Computed values

r2SCAN gives SrCa₃Au₂ (Pmc2₁, No. 26) a shortest Ca–Au bond length of 3.03 Å and a shortest Sr–Au bond length of 3.34 Å.
r2SCAN gives SrAlSiH (P3m1, No. 156) a hull distance of 0.0 meV atom⁻¹, a cohesion energy of 3.62 eV per atom and a density of 3.12 g/cm^3.